DFT results

ordered Zr2In0.5Ga0.5 [C2/m] / r²SCAN / average nearest-neighbor distance at the 12-coordinate Zr site 3.141 angstrom